DFT results

Within derived from the RPA on the spins' coupling (on r2SCAN+U's orbitals), BaEr2NiO5 (Immm) is found to have an energy gain of the best antiparallel spin arrangement over parallel alignment in the random phase approximation of 59 meV per magnetic atom.

Bi2Fe4O9 (Pbam) was studied in derived from the RPA on the spins' coupling (on r2SCAN+U's orbitals), where its energy gain of the best antiparallel spin arrangement over parallel alignment in the random phase approximation equals 191 meV per magnetic atom.